Al8Ga [I4/mmm] by GGA-PBEsol -> volume of the conventional unit cell 292.9 Å³, number of atoms in the cell 18
tetragonal Cd<sub>2</sub>Cu<sub>3</sub>MgP<sub>4</sub> [#111] by GGA-PBEsol -> conventional cell volume 180.2 Å³, number of atoms in the cell 10, volume per atom 18.02 Å³
orthorhombic S<sub>4</sub>Sn<sub>2</sub>Zr [#55] by r2SCAN+rVV10 -> unit cell volume (Z = 2) 357.4 Å³
cubic FeW<sub>3</sub> [#225] by OFR2 (remark: not the ground state) -> volume of the unit cell (Z = 4) 235.2 Å³
VPd6Cu5 [Cmmm] by r²SCAN -> unit cell volume 322.1 Å³, number of atoms in the cell 24
rhombohedral C<sub>2</sub>MoTaW [#160] by r²SCAN -> cell volume (hexagonal axes) 180.1 Å³, number of atoms in the cell 15
rock-salt IRb by PBE0 -> unit-cell volume 412.7 Å³, number of formula units Z 4, volume per atom 51.59 Å³
cubic Ga<sub>3</sub>Mg [#221] by GGA-PBEsol -> unit-cell volume (Z = 1) 71.17 Å³
rhombohedral Ni<sub>2</sub>O<sub>6</sub>Sr<sub>3</sub> [#167] by PBE+U -> unit cell volume (hexagonal axes) 862.0 Å³, number of atoms in the cell 66
cubic Li<sub>2</sub>SnZn [#216] by r²SCAN -> unit-cell volume (Z = 4) 269.9 Å³
orthorhombic Cd<sub>2</sub>O<sub>4</sub>Ti [#55] by SevenNet-l3i5 (machine-learned potential) -> unit cell volume (Z = 2) 173.3 Å³
Sr4LiHgPd8Sb6 [I-42m] by GGA-PBEsol -> unit cell volume 886.9 Å³, number of formula units Z 2, volume per atom 22.17 Å³